Computed values

Mg2GeTe4 (space group Pnma) by DFT (r2SCAN) → magnetic moment per atom 0.00 μ_B/atom
Hg2NpO4 (space group P-1, #2) by r2SCAN+rVV10 → magnetic moment per atom 0.00 μ_B/atom